Simulation summary

compound	symmetry	method	result
BeZn2CdS4	P-42m, tetragonal	r2SCAN	unit cell volume 155.8 Å³; number of formula units Z 1
Hf3In2C2	R-3m, rhombohedral	r2SCAN	unit cell volume (hexagonal axes, Z = 3) 361.0 Å³
Ba5Bi2O2	P4/mmm	r2SCAN+rVV10	unit cell volume 304.8 Å³; number of formula units Z 1; volume per atom 33.87 Å³
Ca3Ti2O7	I4/mmm, tetragonal	r2SCAN	unit cell volume (Z = 2) 287.5 Å³
ThRu2Ge2	I4/mmm, tetragonal	PBEsol	unit cell volume (10 atoms) 178.5 Å³
HAlSeO5	C2/c, monoclinic	r2SCAN	unit cell volume (Z = 4) 334.5 Å³
HfW3	P4/mmm	OFR2	unit cell volume (4 atoms) 66.49 Å³
Li2TlI2Cl	I-42m, tetragonal	LDA	unit cell volume 669.6 Å³; number of formula units Z 4; volume per atom 27.90 Å³
Zr2Zn2Sn	P-62m, hexagonal	r2SCAN	unit cell volume (75 atoms) 1420 Å³
SrTiO3	R3m	PBEsol	unit cell volume (hexagonal axes, Z = 3) 177.6 Å³; volume per atom 11.84 Å³
chalcopyrite CuAlS2	I-42d, tetragonal	PET-OMat-S (machine-learned potential)	unit cell volume (Z = 4) 299.3 Å³
Ba2Sr2As2O	I4/mmm	r2SCAN+rVV10	unit cell volume 409.9 Å³; number of atoms in the cell 14
ordered Sr0.5Ca0.5PbSe2	Imma, orthorhombic	r2SCAN	unit cell volume (32 atoms) 936.4 Å³; volume per atom 29.26 Å³
CaB2C2	I4/mcm, tetragonal	HSE06	unit cell volume (20 atoms) 211.2 Å³
Hf3ZrN2	Amm2	AM05	unit cell volume 183.1 Å³; number of formula units Z 2
MgCrO3	Cmcm, orthorhombic	SevenNet-0 (machine-learned potential)	unit cell volume (20 atoms) 288.5 Å³; volume per atom 14.42 Å³